We ran r2SCAN+U on MgNiSiO4 (Imma) and found that its total magnetic moment per formula unit is 0.00 μB.